First-principles data

Crystal	Space group	System	expt.	Method	Remark	Result
Pb3S2Se	Immm	(001) surface, 12.7 Å film	-	PBEsol	-	VBM depth below vacuum 4.47 eV
K2AgGeBr6	P21/c	-	-	r²SCAN+rVV10	-	EFG tensor eigenvalue V<sub>zz</sub> for K -0.49 ×10²¹ V/m²; K-site field-gradient asymmetry parameter 0.95; magnitude of C<sub>Q</sub>(K) 0.721 MHz; position of the highest-frequency peak in the potassium NQR spectrum 0.412 MHz; EFG tensor eigenvalue V<sub>zz</sub> for Ag 0.40 ×10²¹ V/m²; Ag-site field-gradient asymmetry parameter 0.69
C<sub>10</sub>H<sub>8</sub>MnO<sub>6</sub>	C2/c	-	-	r²SCAN+rVV10	-	mean on-site interatomic force constant (IFC) for Mn 156 N/m; mean on-site interatomic force constant (IFC) for H 231 N/m; mean on-site interatomic force constant (IFC) for C 797 N/m; mean on-site interatomic force constant (IFC) for O 430 N/m
CsAuPaS<sub>3</sub> (cesium gold protactinium sulfide)	Cmcm	-	-	r²SCAN+rVV10	-	EFG tensor eigenvalue V<sub>zz</sub> for Cs 7.42 ×10²¹ V/m²; Cs-site field-gradient asymmetry parameter 0.58; magnitude of C<sub>Q</sub>(Cs) 0.615 MHz; position of the highest-frequency peak in the cesium NQR spectrum 0.127 MHz
ZrTiGe	P-62m	at 10 GPa	-	vdW-DF2	-	V/N 18.4 Å3/atom
RbMnCr<sub>2</sub>O<sub>8</sub> (rubidium manganese chromium oxide)	P-1	-	-	r²SCAN+U	-	hole effective mass along a direction 6° from [1−10] 3.1 mₑ; effective hole mass along a direction tilted 4° from the normal to the a–b plane 12 mₑ; hole effective mass along a direction 7° from [110] 25 mₑ
NbPt12Al3	P4/mmm	-	-	r2SCAN	-	DOS at E<sub>F</sub> with SOC 0.43 per eV per atom; cohesive energy with SOC 5.64 eV per atom
Ca<sub>8</sub>In<sub>2</sub>O<sub>11</sub> (calcium indium oxide)	C2/m	-	-	HSE06	-	calculated bandgap energy 3.59 eV
Eu-Cu compound EuCu<sub>2</sub>	Imma	-	-	r2SCAN	-	Eu 5d orbital occupancy per atom 2.0; occupied Eu 5d band center relative to the Fermi level -2.55 eV; Eu 4f orbital occupancy per atom 6.8; occupied Eu 4f band center relative to the Fermi level -0.42 eV; Cu 3d orbital occupancy per atom 9.7; occupied Cu 3d band center relative to the Fermi level -3.01 eV
Sr<sub>7</sub>H<sub>12</sub>Cl<sub>2</sub>	P-6	-	-	r2SCAN	-	frequency of the strongest IR mode 717 cm-1; maximum IR mode intensity 8755 km/mol; sum of IR intensities 35067 km/mol; highest polar LO phonon frequency 1080 cm-1
β-NaFeO2-type lithium indium disulfide	-	-	-	an optimally tuned hybrid (PBE-based)	-	tuned short-range Hartree–Fock exchange fraction 31.3 %; spread of the Wannier function used for tuning 2.12 Å²
PtIn<sub>6</sub>Ga<sub>2</sub>O<sub>8</sub> (platinum indium gallium oxide)	Fm-3m	-	-	r²SCAN with spin–orbit coupling	The undoped crystal's own electrons and holes change the coefficient by 10 μV/K or more up to 10¹⁸ per cm³ at 600 K and up to 10¹⁹ at 900 K, and the second set's often at heavier doping and lower temperature too. Those values, of which some even have their sign reversed, hang on the gap, and on giving electrons and holes the same relaxation time. r2SCAN usually makes a gap too narrow. HSE06 gives these bands a gap of 1.47 eV; The holes are so heavy that they may hop rather than move in bands, which the calculation assumes	600 K thermoelectric power (TEP) without doping -624 μV/K; 900 K thermoelectric power (TEP) without doping -410 μV/K
Cu<sub>2</sub>Ga<sub>2</sub>SeS<sub>3</sub>	C2	600 K	-	r2SCAN	-	a-axis phonon thermal conductivity κ<sub>ph</sub> 4.1 W/mK; LTC along the b-axis 3.8 W/mK; lattice thermal conductivity along [001] 4.2 W/mK
CuAu-ordered GaSb<sub>0.5</sub>As<sub>0.5</sub>	-	-	GaSb0.5As0.5 (alloy, F-43m): band gap = 0.81 eV	HSE06	-	calculated bandgap energy 0.66 eV
RbKZn2AsP	P3m1	-	-	r²SCAN+rVV10	-	average Bader volume per Rb atom 27.9 Å3; average Bader volume per K atom 21.3 Å3; average Bader volume per Zn atom 19.0 Å3; average Bader volume per As atom 34.1 Å3; average Bader volume per P atom 32.9 Å3
indium tribromide	-	free-standing 2D crystal	-	HLE17	-	VBM depth below vacuum 9.05 eV